Calculated properties

compound; space group; case; functional; result
ZnPtF6; R-3; n-type carriers; HSE06+SOC; "thermopower at 600 K for a doping level of 1e+18 cm⁻³ -780 uV/K; thermopower at 600 K for a doping level of 1e+19 cm⁻³ -582 uV/K; thermopower at 600 K for a doping level of 1e+20 cm⁻³ -384 uV/K; thermopower at 600 K for a doping level of 1e+21 cm⁻³ -191 uV/K"
Ag3Au12Sb; P4/mmm; -; DFT (r2SCAN); maximum ρλ over the transport axes 15.9 ×10⁻¹⁶ Ω m²